Computed values

According to r²SCAN+rVV10, CaZn(TeO3)2 (space group C2/c, monoclinic) has a mean electron effective mass of 2.80 electron masses.

At the LDA level, LuSiO (space group R-3m) shows a mean electron effective mass of 0.67 electron masses.

According to r²SCAN+rVV10, K4ZnBi2 (space group C2221) has a mean electron effective mass of 0.18 electron masses.

According to r2SCAN, Rb2OsO2F4 (space group C2/m, monoclinic) has a mean electron effective mass of 8.40 electron masses.

At the r2SCAN level, Lu2BiSbO6 (space group R3) shows a mean electron effective mass of 0.62 electron masses.

At the LDA level, ordered MoS1.75Se0.25 (space group Cm, monoclinic) (remark: doubtful) shows a mean electron effective mass of 0.60 electron masses.

At the r²SCAN+rVV10 level, Ba2CuAsO (space group P21/m) shows a mean electron effective mass of 0.62 electron masses.

At the r2SCAN level, Rb2OsF8 (space group Imm2) shows a mean electron effective mass of 10.00 electron masses.

According to r²SCAN+rVV10, C11H16O2S5 (space group P21, monoclinic) has a mean electron effective mass of 21.00 electron masses.

According to r²SCAN+rVV10, BiI3 (space group P-31m, trigonal) has a mean electron effective mass of 0.54 electron masses.

At the r²SCAN+rVV10 level, C13H10I2N2O (space group C2/c, monoclinic) shows a mean electron effective mass of 2.10 electron masses.

According to r²SCAN+rVV10, Ca7SeCl12 (space group R-3) has a mean electron effective mass of 0.98 electron masses.

According to GAM, YGaAl2N4 (space group Pmm2, orthorhombic) has a mean electron effective mass of 0.28 electron masses.

According to r2SCAN, GaAmO3 (space group P63/mmc) has a mean electron effective mass of 0.45 electron masses.

At the r2SCAN level, SrHfO3 (space group Imma) shows a mean electron effective mass of 0.61 electron masses.

According to r²SCAN+D4, ordered FrNaTe0.25Se0.75 (space group I4mm, tetragonal) has a mean electron effective mass of 0.22 electron masses.